- Ge1 Mg4 O8 Si1 in P3m1, no. 156: SCAN+rVV10 unit cell volume 147.2 Å³, number of formula units Z 1, volume per atom 10.52 Å³
- M-type LuTaO₄ in C2/c, no. 15: RPBE unit cell volume 296.1 Å³, number of atoms in the cell 24
- NaPS in P21/m: PBEsol unit cell volume (Z = 2) 132.0 Å³, volume per atom 22.00 Å³
- Li4SO in P4/mmm: PBEsol unit cell volume 68.46 Å³, number of atoms in the cell 6
- Al3 As6 B2 Ga1 in P31m, no. 157: revTPSS cell volume (12 atoms) 234.9 Å³, volume per atom 19.57 Å³
- RhAsSe in P213: SCAN0 cell volume V 205.2 Å³, number of atoms in the cell 12
- Ce3 Fe1 In1 in Pm-3m, no. 221: PET-OMat-S (machine-learned potential) volume of the conventional unit cell 131.7 Å³, number of atoms in the cell 5
- Pd1 Pt5 in C2/m, no. 12: EAM (force field) volume of the unit cell (Z = 2) 179.5 Å³
- Na3Ga3Sb4O12 in I-43d: r2SCAN unit cell volume (Z = 4) 1627 Å³
- NiSb in Fm-3m: MACE-MPA-0 (machine-learned potential) unit-cell volume (8 atoms) 147.8 Å³, volume per atom 18.47 Å³
- B2 Eu3 O6 in C2/c, no. 15: r2SCAN unit-cell volume 592.2 Å³, number of atoms in the cell 44
- Ge2 O1 Sn2 Te1 in P4mm, no. 99: r2SCAN volume of the conventional unit cell (Z = 1) 133.7 Å³
- As2 F12 Sn1 in P2₁3, no. 198: r2SCAN cell volume V 834.0 Å³, number of formula units Z 4
- MgHg4S5 in I-4: r²SCAN+rVV10 unit-cell volume 498.2 Å³, number of formula units Z 2
- Ge2 Si1 Sn3 in Cm, no. 8: PBEsol cell volume 334.4 Å³, number of atoms in the cell 12
- CuNb2O6 in Pbcn: r²SCAN+U volume of the conventional unit cell 407.5 Å³, number of formula units Z 4